Calculated properties

Q: What does r²SCAN give for BaKAs (F-43m)?
A: The volume is 39.6 Å³ per atom.

Task: estimate the r²SCAN result for BiPd6Sr2Sb (C2/m).
Answer: mean Bader charge (Sr) 1.46 e, mean Bader charge (Pd) -0.50 e, mean Bader charge (Bi) -0.04 e and mean Bader charge (Sb) 0.12 e

Task: estimate the GGA-PBEsol result for InS (Pnnm) (-4.5% biaxial strain in the (010) plane, other dimensions held).
Answer: lowest optical phonon at the zone centre (negative if imaginary) 37.52 cm⁻¹, mean electronic relative permittivity 12.31 and long-wavelength refractive index (mean over directions) 3.508

Task: estimate the r²SCAN result for Rh (Fm-3m).
Answer: interband ε2 (3 eV) 17 and interband ε2 (5 eV) 4.1

Q: What does r²SCAN+rVV10 give for CaMg2SbAs (P3m1)?
A: The rms displacement along one axis at 298 K (Ca) is 0.105 Å, the rms displacement along one axis at 298 K (Mg) is 0.104 Å, the rms displacement along one axis at 298 K (Sb) is 0.093 Å and the rms displacement along one axis at 298 K (As) is 0.091 Å.

Task: estimate the r²SCAN result for Hf4C2N (C2/m) (remark: metallic, and in good metals electrons carry most of the heat).
Answer: bulk over shear modulus 1.57, longitudinal sound speed 5.44 km/s, transverse sound speed 3.19 km/s, mean sound speed 3.54 km/s, Debye temperature 438 K and minimum lattice thermal conductivity 1.1 W/(m K)

Q: What does r²SCAN+U+rVV10 give for CdCuCs2Cl6 (I4/mmm)?
A: The volume is 26.8 Å³ per atom.

Task: estimate the r²SCAN result for V4SrK2O12 (P4/nbm).
Answer: elastic constant (C11) 79.0 GPa, elastic constant (C12) 30.1 GPa, elastic constant (C13) 27.7 GPa, elastic constant (C33) 64.3 GPa, elastic constant (C44) 25.9 GPa and elastic constant (C66) 24.9 GPa